{"formula": "rhombohedral germanium monotelluride", "xc": "LDA", "volume of the conventional unit cell (hexagonal axes, Z = 3) [Å³]": 156.0, "volume per atom [Å³]": 25.99}
{"formula": "Ca₂Ir₃Al", "sg": "P6₃/mmc, #194", "xc": "r2SCAN", "volume of the conventional unit cell (Z = 2) [Å³]": 212.9, "volume per atom [Å³]": 17.74}
{"formula": "potassium monoferrite (KFeO₂)", "sg": "P2₁2₁2₁, #19", "xc": "r²SCAN+U", "volume of the conventional unit cell [Å³]": 249.8, "number of formula units Z": 4, "volume per atom [Å³]": 15.61}
{"formula": "CsKCa2Sb2", "sg": "P4mm", "xc": "r2SCAN", "volume of the conventional unit cell (6 atoms) [Å³]": 250.8}
{"formula": "Zr₃AgAl₃Si₂", "sg": "P-62m, #189", "xc": "PBEsol", "volume of the conventional unit cell [Å³]": 153.3, "number of formula units Z": 1}
{"formula": "C2H2N2S", "sg": "Pnma", "xc": "rVV10", "volume of the conventional unit cell (28 atoms) [Å³]": 388.9}
{"formula": "carbon dioxide (CO₂)", "sg": "P4₃2₁2, #96", "xc": "PBE", "volume of the conventional unit cell [Å³]": 93.67, "number of atoms in the cell": 12}
{"formula": "InAl₂P₃", "sg": "C2/m, #12", "xc": "GFN1-xTB (tight binding)", "volume of the conventional unit cell [Å³]": 571.3, "number of atoms in the cell": 24}
{"formula": "MgCd3Zn2O6", "sg": "P3m1", "xc": "MACE-MPA-0+D3(BJ) (machine-learned potential)", "volume of the conventional unit cell [Å³]": 341.2, "number of atoms in the cell": 24}
{"formula": "Ce₅Fe₂B₆", "sg": "R-3m, #166", "xc": "PBE", "volume of the conventional unit cell (hexagonal axes, Z = 3) [Å³]": 532.0, "volume per atom [Å³]": 13.64}
{"formula": "Sr₂CaAl", "sg": "P4/mmm, #123", "xc": "PBEsol", "volume of the conventional unit cell [Å³]": 150.2, "number of formula units Z": 1}
{"formula": "LaZrPd₂", "sg": "P4/mmm, #123", "xc": "PBEsol", "volume of the conventional unit cell (4 atoms) [Å³]": 83.12, "volume per atom [Å³]": 20.78}
{"formula": "Fe₂Co₃Ni₃", "sg": "P4mm, #99", "xc": "MACE-MPA-0 (machine-learned potential)", "volume of the conventional unit cell [Å³]": 89.99, "number of atoms in the cell": 8, "volume per atom [Å³]": 11.25}
{"formula": "Cu₇Al", "sg": "I4/mmm, #139", "xc": "SevenNet-l3i5 (machine-learned potential)", "volume of the conventional unit cell [Å³]": 194.2, "number of atoms in the cell": 16}
{"formula": "defect chalcopyrite zinc selenogallate", "sg": "I-4, #82", "xc": "HSE06", "volume of the conventional unit cell [Å³]": 343.0, "number of atoms in the cell": 14}
{"formula": "Nb₆AlGaC₂", "sg": "Amm2, #38", "xc": "r2SCAN", "volume of the conventional unit cell [Å³]": 298.8, "number of formula units Z": 2}
{"formula": "3R-tungsten disulphide", "xc": "PET-MAD-S 1.6+D3(BJ) (machine-learned potential)", "volume of the conventional unit cell (hexagonal axes) [Å³]": 160.7, "number of formula units Z": 3, "volume per atom [Å³]": 17.86}
{"formula": "PtNi₃Si₄", "sg": "Pm, #6", "xc": "PBE", "volume of the conventional unit cell [Å³]": 104.6, "number of atoms in the cell": 8}
{"formula": "KSrCrF₆", "sg": "P31c, #159", "xc": "r²SCAN+U", "volume of the conventional unit cell (Z = 2) [Å³]": 248.9}
{"formula": "Mg4ZnSe5", "sg": "I-4", "xc": "r²SCAN+rVV10", "volume of the conventional unit cell (20 atoms) [Å³]": 506.0}
{"formula": "V₂MoAl", "sg": "Ama2, #40", "xc": "optPBE-vdW", "volume of the conventional unit cell (Z = 4) [Å³]": 230.8, "volume per atom [Å³]": 14.43}
{"formula": "TaSi₅C₆", "sg": "P3m1, #156", "xc": "PET-OMat-S (machine-learned potential)", "volume of the conventional unit cell (Z = 1) [Å³]": 133.3}
{"formula": "SrRuO3", "sg": "I4/mcm", "xc": "MACE-MPA-0 (machine-learned potential)", "volume of the conventional unit cell [Å³]": 251.0, "number of atoms in the cell": 20}
{"formula": "HgCd₃SeTe₃", "sg": "P3m1, #156", "xc": "LDA", "volume of the conventional unit cell [Å³]": 257.1, "number of formula units Z": 1}
{"formula": "anhydrous lithium hydroxide (LiOH)", "sg": "P4/nmm, #129", "xc": "PET-MAD (a learned potential that was trained on r²SCAN), at its own relaxed structure and not DFT's", "volume of the conventional unit cell (Z = 2) [Å³]": 51.72}
{"formula": "Pb₃Mg₃Se₅Te", "sg": "P3m1, #156", "xc": "MACE-MPA-0 (machine-learned potential)", "volume of the conventional unit cell [Å³]": 412.4, "number of formula units Z": 1, "volume per atom [Å³]": 34.37}
{"formula": "In₂Al₃As₃Sb₂", "sg": "Imm2, #44", "xc": "PBEsol", "volume of the conventional unit cell (20 atoms) [Å³]": 546.7}
{"formula": "W₂S₃Te", "sg": "Pm, #6", "xc": "PET-MAD-S 1.6+D3(BJ) (machine-learned potential)", "volume of the conventional unit cell (6 atoms) [Å³]": 119.5}
{"formula": "CdTc2O4", "sg": "Fd-3m", "xc": "r2SCAN", "volume of the conventional unit cell [Å³]": 701.7, "number of formula units Z": 8, "volume per atom [Å³]": 12.53}
{"formula": "Sr₂Rh₄InSn₃", "sg": "P-4m2, #115", "xc": "r2SCAN", "volume of the conventional unit cell [Å³]": 221.7, "number of atoms in the cell": 10, "volume per atom [Å³]": 22.17}
{"formula": "GaAlTeO₆", "sg": "P4₂nm, #102", "xc": "r2SCAN", "volume of the conventional unit cell (18 atoms) [Å³]": 179.8}
{"formula": "Ag₂CuSn", "sg": "Pmm2, #25", "xc": "PBEsol", "volume of the conventional unit cell (Z = 2) [Å³]": 134.5}